Calculated properties

## ZrIrSi3 (zirconium iridium silicide) (I4mm, tetragonal), in the LaIrSi3 lattice
PBEsol results
density of electronic states g(E) within roughly 0.2 eV on either side of the Fermi level: 0.466 states/eV per atom

## intermetallic Fe2Co3Ni3 (P4mm, tetragonal), (001) biaxial strain, ε = +3%
RPBE results
density of electronic states g(E) within roughly 0.2 eV on either side of the Fermi level: 0.738 states/eV per atom
spin polarisation in the vicinity of the Fermi level: -57.44 %
largest local spin magnetic moment μ_spin: 2.712 μB

## ZrF2 (I4/mmm)
PBEsol results
density of electronic states g(E) within roughly 0.2 eV on either side of the Fermi level: 0.624 states/eV per atom
avg. Fermi velocity vF: 2.837 10⁵ m/s
free-carrier plasma energy averaged over all directions: 3.585 eV
in-plane Drude plasma frequency: 2.502 eV
Drude plasma frequency for light polarized along c: 5.102 eV
direction-averaged ρλ: 12.54 10⁻¹⁶ Ω m²

## titanium (P6/mmm, hexagonal), under 12 GPa
LDA results
remark: doubtful: the average over energy may be far from the value at the Fermi level itself, and can even change the other way
density of electronic states g(E) within roughly 0.2 eV on either side of the Fermi level: 0.924 states/eV per atom

## TiV4Si3 (titanium vanadium silicide) (I4/mcm, tetragonal), (101) slab, thickness t = 4.2 Å
r²SCAN results
density of electronic states g(E) within roughly 0.2 eV on either side of the Fermi level: 0.854 states/eV per atom

## intermetallic Pt2Cu (P-3m1, trigonal)
PBE results
density of electronic states g(E) within roughly 0.2 eV on either side of the Fermi level: 0.978 states/eV per atom
avg. Fermi velocity vF: 4.630 10⁵ m/s

## L12 Pd3Ti, ε_[001] = -1.6%, uniaxial
LDA results
remark: doubtful
density of electronic states g(E) within roughly 0.2 eV on either side of the Fermi level: 0.309 states/eV per atom

## intermetallic CuAl (Pmmn, orthorhombic)
r²SCAN results
density of electronic states g(E) within roughly 0.2 eV on either side of the Fermi level: 0.225 states/eV per atom
avg. Fermi velocity vF: 8.344 10⁵ m/s
free-carrier plasma energy averaged over all directions: 6.617 eV

## NbTa2C3 (niobium tantalum carbide) (I4/mmm, tetragonal), in the ZrTa2C3 lattice
RPBE results
density of electronic states g(E) within roughly 0.2 eV on either side of the Fermi level: 0.308 states/eV per atom

## TiTaVC2 (titanium tantalum vanadium carbide) (R3m, rhombohedral)
PBEsol results
density of electronic states g(E) within roughly 0.2 eV on either side of the Fermi level: 0.418 states/eV per atom
free-carrier plasma energy averaged over all directions: 2.646 eV
in-plane Drude plasma frequency: 2.658 eV
Drude plasma frequency for light polarized along c: 2.620 eV
direction-averaged ρλ: 18.22 10⁻¹⁶ Ω m²
resistivity–mean free path product in the basal plane: 17.23 10⁻¹⁶ Ω m²

## cubic trivanadium silicide
SCAN results
density of electronic states g(E) within roughly 0.2 eV on either side of the Fermi level: 1.417 states/eV per atom

## CaCu5 (P6/mmm), on the lattice of CaPd5
WC results
density of electronic states g(E) within roughly 0.2 eV on either side of the Fermi level: 0.422 states/eV per atom

## B2 HfRu (Pm-3m)
r²SCAN results
density of electronic states g(E) within roughly 0.2 eV on either side of the Fermi level: 0.176 states/eV per atom
avg. Fermi velocity vF: 6.935 10⁵ m/s
free-carrier plasma energy averaged over all directions: 4.175 eV
direction-averaged ρλ: 23.27 10⁻¹⁶ Ω m²

## TiVB2 (titanium vanadium boride) (P4/mmm, tetragonal)
LDA results
density of electronic states g(E) within roughly 0.2 eV on either side of the Fermi level: 0.371 states/eV per atom
avg. Fermi velocity vF: 5.985 10⁵ m/s

## CdO (Fm-3m)
PBE results
density of electronic states g(E) within roughly 0.2 eV on either side of the Fermi level: 0.038 states/eV per atom

## rock-salt YAs (Fm-3m)
r²SCAN results
density of electronic states g(E) within roughly 0.2 eV on either side of the Fermi level: 0.078 states/eV per atom
free-carrier plasma energy averaged over all directions: 1.755 eV
direction-averaged ρλ: 98.63 10⁻¹⁶ Ω m²